Simulation summary

1. FeNiPt2 in No. 139: r2SCAN volume of the conventional unit cell 108.1 Å³, number of atoms in the cell 8, volume per atom 13.51 Å³
2. KAlO3 in No. 99: r2SCAN volume of the conventional unit cell 69.23 Å³, number of formula units Z 1, volume per atom 13.85 Å³
3. Sr2MgSe3 in No. 164: r2SCAN volume of the conventional unit cell 163.0 Å³, number of formula units Z 1
4. InPS in P21/m: PET-OMAD-S (machine-learned potential) volume of the conventional unit cell (Z = 2) 120.1 Å³, volume per atom 20.01 Å³